Calculated properties

Within DFT (r2SCAN), a random solid solution of Nb3Te0.5Au0.5 [Pm-3n] is found to have an average Nb–Te nearest-neighbor distance of 2.94 Å and an average Nb–Au nearest-neighbor distance of 2.93 Å.